At the r2SCAN meta-GGA level, Ba2HfZrP4 [P2/m] shows a lowest optical phonon at the zone centre (negative if imaginary) of 74.21 cm⁻¹.
According to DFT-LDA, Mn4BC [I422] has a lowest optical phonon at the zone centre (negative if imaginary) of -136.7 cm⁻¹.